Calculated properties

We ran r2SCAN+U, with HSE06's ε∞ on Na$_{6}$SrCaFe$_{4}$(PO$_{4}$)$_{6}$ (space group R$\bar{3}$) and found that its ω$_{max}$(Γ) with LO–TO splitting is 1190 cm-1 and its dielectric factor 1/ε∞ − 1/ε0 in the Fröhlich coupling is 0.281.